Computed values

PET-MAD-S 1.6 (machine-learned potential) gives GaCuSeS in P-4 a cell volume (16 atoms) of 323.1 Å³.
rVV10 gives Sn2HfSe4Te2 in C2/m a cell volume (Z = 2) of 540.2 Å³.